{"formula": "Y2SiSe", "sg": "Cmcm", "xc": "r2SCAN", "volumetric mass density [g/cc]": 5.17, "ΔE vs. competing phases [meV atom⁻¹]": 60, "cohesion energy [eV per atom]": 5.34, "D(E_F) [per eV per atom]": 0.39}
{"formula": "Hf3Ni3Sb4", "sg": "I-43d", "xc": "r2SCAN", "volumetric mass density [g/cc]": 10.76, "ΔE vs. competing phases [meV atom⁻¹]": 47, "cohesion energy [eV per atom]": 4.93}